Calculated properties

Within PET-OMAD-S (machine-learned potential), BaO8SrW2 in I-4, #82 is found to have a bulk modulus K of 64 GPa.